DFT results

We ran DFT-r2SCAN on CaY2SnO6 (R3) and found that its volume is 14 Å³/atom.
When Ag5Ga4Sn (C2/m) is calculated with DFT-r2SCAN, the mean Bader charge (Ag) is -0.13 e, the mean Bader charge (Ga) is 0.15 e and the mean Bader charge (Sn) is 0.06 e.
We ran r2SCAN+U on V3O7 (trivanadium heptaoxide) (I4/mmm) (remark: metallic, and in good metals electrons carry most of the heat) and found that its bulk over shear modulus is 2.53, its longitudinal sound speed is 8.31 km/s, its transverse sound speed is 4.23 km/s, its mean sound speed is 4.74 km/s, its Debye temperature is 623 K and its minimum lattice thermal conductivity is 1.8 W/(m K).
We ran DFT-PBEsol on LaYSbC2 (I4mm) and found that its volume is 21 Å³/atom.
When Ag2NbF8 (C2/m) is calculated with DFT-HSE06, the calculated band gap is 0.0 eV.
We ran DFT-r2SCAN on YNi2Si (Pnma) and found that its interband ε2 (0.5 eV) is 43, its interband ε2 (0.75 eV) is 37, its interband ε2 (1 eV) is 31, its interband ε2 (1.25 eV) is 35, its interband ε2 (1.5 eV) is 31 and its interband ε2 (2 eV) is 22.
When Sr2Cu3Ge (Fmmm) is calculated with DFT-r2SCAN, the states at the Fermi level is 0.44 per eV per atom.
We ran DFT-r2SCAN on TiNb2 (I4/mmm) and found that its reflectance (450 nm) is 53 %, its reflectance (550 nm) is 53 %, its reflectance (633 nm) is 60 % and its reflectance (650 nm) is 61 %.
We ran DFT-r2SCAN on Cs2ZrGe2O7 (C2/c) and found that its electrons per atom (filled shells, Ge 4p) is 1.0, its band centre from the valence band top (filled shells, Ge 4p) is -3.76 eV, its electrons per atom (filled shells, O 2p) is 5.1 and its band centre from the valence band top (filled shells, O 2p) is -1.77 eV.
When free holes in monoclinic barium bismuth oxide (C2/m) is calculated with r2SCAN + spin-orbit coupling (remark: The undoped crystal's own electrons and holes change the coefficient by 10 μV/K or more up to 10¹⁸ per cm³ at 300 K, up to 10²⁰ at 600 K and up to 10²⁰ at 900 K, and the second set's often at heavier doping and lower temperature too. Those values, of which some even have their sign reversed, hang on the gap, and on giving electrons and holes the same relaxation time. r2SCAN usually makes a gap too narrow. HSE06 gives these bands a gap of 0.59 eV), the Seebeck coefficient at 600 K (doping 1e+18 per cm³) is -50 μV/K, the Seebeck coefficient at 600 K (doping 1e+19 per cm³) is 100 μV/K, the Seebeck coefficient at 600 K (doping 1e+20 per cm³) is 287 μV/K and the Seebeck coefficient at 600 K (doping 1e+21 per cm³) is 108 μV/K.
When WRh3 (Pm-3m) is calculated with AM05, the lowest optical phonon at the zone centre (negative if imaginary) is 103.2 cm⁻¹.
When holes in Sb2AsSe2 (C2/m) is calculated with r2SCAN + spin-orbit coupling (remark: The undoped crystal's own electrons and holes change the coefficient by 10 μV/K or more up to 10¹⁹ per cm³ at 300 K, up to 10¹⁹ at 600 K and up to 10²⁰ at 900 K, and the second set's often at heavier doping and lower temperature too. Those values, of which some even have their sign reversed, hang on the gap, and on giving electrons and holes the same relaxation time. r2SCAN usually makes a gap too narrow. HSE06 gives these bands a gap of 0.29 eV), the Seebeck coefficient at 600 K (doping 1e+18 per cm³) is -79 μV/K, the Seebeck coefficient at 600 K (doping 1e+19 per cm³) is 54 μV/K, the Seebeck coefficient at 600 K (doping 1e+20 per cm³) is 145 μV/K and the Seebeck coefficient at 600 K (doping 1e+21 per cm³) is 55 μV/K.